PBEsol gives hexagonal Hf6FeSn2 [P-62m] a unit-cell volume (Z = 1) of 181.1 Å³ and a volume per atom of 20.12 Å³.
SevenNet-0+D3(BJ) (machine-learned potential) predicts that CsNO2 [C2] has a unit-cell volume of 195.6 Å³ and a number of formula units Z of 2.
r²SCAN predicts that hexagonal SrPt3Ga2 [P6/mmm] has a unit-cell volume of 110.2 Å³ and a number of atoms in the cell of 6.
PBE predicts that monoclinic AlNi [C2/m] has a unit-cell volume of 260.1 Å³, a number of formula units Z of 10 and a volume per atom of 13.00 Å³.
r2SCAN+rVV10 predicts that LiSrAs [Pnma] has a unit-cell volume of 274.8 Å³ and a number of atoms in the cell of 12.
HSE06 predicts that triclinic Nb5V3Au4 [P1] has a unit-cell volume of 199.1 Å³ and a number of atoms in the cell of 12.
r2SCAN+rVV10 gives Tl2Pb3USe6 [C2/m] a unit-cell volume of 715.4 Å³ and a number of atoms in the cell of 24.
r²SCAN predicts that tetragonal Cu4FeS4 [I-42m] has a unit-cell volume (18 atoms) of 299.5 Å³.
r2SCAN+D3(BJ) predicts that monoclinic zirconium tetrabromide [P2/c] has a unit-cell volume (Z = 2) of 325.7 Å³.
r²SCAN predicts that tetragonal SnVO4 [I4_1md] has a unit-cell volume of 263.0 Å³ and a number of formula units Z of 4.
MS1 predicts that rhombohedral KScSe2 [R-3m] has a unit-cell volume (hexagonal axes, 12 atoms) of 321.2 Å³.
rVV10 predicts that PtSe4 [P21/c] has a unit-cell volume of 237.2 Å³, a number of formula units Z of 2 and a volume per atom of 23.72 Å³.
r2SCAN+rVV10 predicts that Y3As2Te [P-3m1] has a unit-cell volume of 155.4 Å³ and a number of formula units Z of 1.
vdW-DF2 predicts that tetragonal Nd4InSbS9 [P4_32_12] has a unit-cell volume of 3170 Å³ and a number of atoms in the cell of 120.
PBE+D3(BJ) gives cubic zinc telluride [F-43m] a unit-cell volume (Z = 4) of 225.7 Å³.
r²SCAN predicts that LiMg2Zr [P-6m2] has a unit-cell volume (4 atoms) of 87.16 Å³ and a volume per atom of 21.79 Å³.